With PBEsol, we obtain for tetragonal Ca₄ZrIr [#129] (wavelength: 633, thickness: 10) a yellowness b* of 15, a chroma C* of 15, a share of sunlight that a flat surface absorbs of 44 %, a transmittance of daylight through a film 10 nm thick of 56 %, a width of the hyperbolic range of photon energy of 0.00 eV and a contrast of the reflectance between polarisations at 633 nm of 7 points.